First-principles data

formula, space group, method, electronic permittivity, refractive index, birefringence, reflectance below the gap, electronic polarisability [Å³ per formula unit]
GaInZn4O7, "P6_3/mmc, No. 194", hybrid DFT (HSE06), 3.76, 1.94, 0.017, 0.102, 17.5